Within EAM (force field), orthorhombic TaMo5W3 (space group Imm2) is found to have a transverse wave speed cT in a polycrystalline solid of 2.991 km s⁻¹ and a Debye temperature from elastic wave velocities of 395.1 K.
Within DFT-r2SCAN, orthorhombic MgAg2Ga5 (space group Pbam) is found to have a mean Bader basin volume V_Bader of Mg of 6.2 Å3, a mean Bader basin volume V_Bader of Ag of 21.0 Å3 and a mean Bader basin volume V_Bader of Ga of 18.8 Å3.
monoclinic Sr2IrNbO6 (space group C2/m) was studied in DFT-r2SCAN, where its electron effective mass perpendicular to the bc plane equals 0.32 m₀, its electron effective mass me* along the c direction equals 0.79 m₀ and its electron effective mass along [010] equals 0.81 m₀.
tetragonal Y2Si3O3N4 (space group P-421m) was studied in DFT-r2SCAN, where its total (electronic + ionic) dielectric constant equals 13.1.